Simulation summary

| crystal | space group | system | theory | remark | result |
|---|---|---|---|---|---|
| Ag2 Cd1 S4 Ti1 | I-42m | - | r2SCAN | - | electric field gradient (EFG) V<sub>zz</sub> at silver nuclei -2.72 ×10²¹ V/m²; Ag quadrupolar asymmetry parameter η<sub>Q</sub> 0.00; electric field gradient (EFG) V<sub>zz</sub> at cadmium nuclei 5.58 ×10²¹ V/m²; Cd quadrupolar asymmetry parameter η<sub>Q</sub> 0.00; electric field gradient (EFG) V<sub>zz</sub> at titanium nuclei 0.92 ×10²¹ V/m²; Ti quadrupolar asymmetry parameter η<sub>Q</sub> 0.00 |
| Cu3 Ge4 La2 Sn1 | P-4m2 | - | r2SCAN | - | interband part of Im ε(ω) at a photon energy of 3 eV 16; interband part of Im ε(ω) at a photon energy of 5 eV 9.3 |
| N1 S3 Se4 Y8 | R-3m | - | r2SCAN | - | reflectance at 450 nm 19 %; reflectance at 550 nm 51 %; reflectance at 633 nm 61 %; reflectance at 650 nm 62 % |
| Co3 Si1 | I4/mcm | Si-site Zn (Zn<sub>Si</sub>), substitution level 1/8 | r2SCAN | doubtful | average DOS within approximately ±0.4 eV of the Fermi level 0.800 states/eV per atom; spin polarisation in the vicinity of the Fermi level -48.77 %; total spin moment per cell 36.42 μB; maximum site-projected spin moment 1.636 μB |